Computed values

- Fm-3m GeTe(100) on F-43m GaSb(110): r²SCAN+rVV10 work of interfacial separation 0.466 J/m^2, shortest interfacial contact distance 2.56 Å, interfacial dipole -0.183 eV
- palladium ditelluride (0001) on top of trinickel phosphide (110): r²SCAN+rVV10 work of interfacial separation 1.42 J/m^2, shortest interfacial contact distance 2.46 Å, work function of PdTe2 minus that of Ni3P -0.00575 eV
- distrontium silicide (100) on top of cubic lanthanum aluminate (110): r²SCAN+rVV10 work of interfacial separation 0.951 J/m^2, shortest interfacial contact distance 2.33 Å, interfacial dipole -0.554 eV
- YPt3(111) on top of SrMg2As2(0001): r²SCAN+rVV10 (remark: this method failed a lab check: work of separation) work of interfacial separation 1.75 J/m^2
- CuZn(110)–orthorhombic perovskite-structured calcium zirconate (001) interface: r²SCAN+rVV10 (remark: this method failed a lab check: a work of adhesion's change between two substrates) work of separation (WoS) 1.03 J/m^2, min(W_sep, 2γ_metal) 1.03 J/m^2, contact angle (CA) 111 degrees
- lithium fluoride (100) on top of RbO(013), fit 3: r²SCAN+rVV10 work of interfacial separation 0.122 J/m^2, shortest interfacial contact distance 2.80 Å, interfacial dipole 0.279 eV
- gallium phosphide (110) on top of copper gallium diselenide (110): r²SCAN+rVV10 work of interfacial separation 1.56 J/m^2, shortest interfacial contact distance 2.21 Å, interfacial dipole 0.0133 eV
- SrMg2Bi2(0001) on top of Bi2Se3O10(100): r²SCAN+rVV10 work of interfacial separation 1.04 J/m^2, shortest interfacial contact distance 1.87 Å, interfacial dipole -1.82 eV
- lead(100) on top of boron arsenide (110): r²SCAN+rVV10 (remark: this method failed a lab check: work of separation) work of interfacial separation 0.960 J/m^2
- titanium(0001)–VSi-terminated A15-structured trivanadium silicide (001) interface: r²SCAN+rVV10 work of separation (WoS) 4.58 J/m^2, min(W_sep, 2γ_metal) 4.58 J/m^2, contact angle (CA) 25 degrees, interfacial separation 2.12 Å
- iron(110)–litharge-structured tin monoxide (001) interface: r²SCAN+rVV10 (remark: this method failed a lab check: a work of adhesion's change between two substrates) work of separation (WoS) 1.67 J/m^2, min(W_sep, 2γ_metal) 1.67 J/m^2, contact angle (CA) 114 degrees
- LaGa2(0001) on top of monoclinic molybdenum dioxide (010), fit 2: r²SCAN+rVV10 work of interfacial separation 2.71 J/m^2, shortest interfacial contact distance 2.18 Å, work function of LaGa2 minus that of MoO2 -2.72 eV
- Fm-3m Li2Te(110) on F-43m YPtSb(100), fit 3: r²SCAN+rVV10 work of interfacial separation 0.684 J/m^2, shortest interfacial contact distance 2.58 Å, interfacial dipole -0.541 eV
- potassium hydride (100) on top of Bi2Al4O9(001): r²SCAN+rVV10 work of interfacial separation 0.802 J/m^2, shortest interfacial contact distance 1.96 Å, interfacial dipole -0.814 eV
- titanium nitride (100) on top of Ti2Se(100): r²SCAN+rVV10 work of interfacial separation 1.88 J/m^2, shortest interfacial contact distance 1.95 Å, work function of TiN minus that of Ti2Se -0.937 eV
- divanadium carbide (110) on top of rubidium hexachloroplatinate (110): r²SCAN+rVV10 (remark: this method failed a lab check: work of separation) work of interfacial separation 2.20 J/m^2
- niobium-tin(100) on top of palladium diarsenide (100): r²SCAN+rVV10 work of interfacial separation 2.98 J/m^2, shortest interfacial contact distance 2.54 Å, work function of Nb3Sn minus that of PdAs2 -1.48 eV
- gallium phosphide (110) on top of barium fluoride (111): r²SCAN+rVV10 work of interfacial separation 0.599 J/m^2, shortest interfacial contact distance 1.92 Å, interfacial dipole 1.84 eV
- BaMg2As2(0001) on top of germanium(111): r²SCAN+rVV10 work of interfacial separation 1.14 J/m^2, shortest interfacial contact distance 2.54 Å, interfacial dipole -1.16 eV
- P63/mmc Mg(0001) on P-3m1 PtSe2(0001), fit 2: r²SCAN+rVV10 work of interfacial separation 0.924 J/m^2, shortest interfacial contact distance 2.56 Å, work function of Mg minus that of PtSe2 -1.08 eV
- pentamolybdenum trisilicide (100) on top of KNdTe2(10-14): r²SCAN+rVV10 (remark: this method failed a lab check: work of separation) work of interfacial separation 1.54 J/m^2
- potassium(110) on top of yttrium oxide (110): r²SCAN+rVV10 (remark: this method failed a lab check: work of separation) work of interfacial separation 0.574 J/m^2
- zinc telluride (110) on top of Si2CN4(100): r²SCAN+rVV10 work of interfacial separation 0.49 J/m^2, shortest interfacial contact distance 1.94 Å, interfacial dipole -1.14 eV
- magnesium fluoride (110) on top of LSO(10-1): r²SCAN+rVV10 work of interfacial separation 1.12 J/m^2, shortest interfacial contact distance 2.00 Å, interfacial dipole 0.657 eV